{"formula": "MgCd₂S₂Te", "sg": "P3m1, trigonal", "case": "at 6 GPa", "xc": "HSE06", "calculated band gap [eV]": 1.04}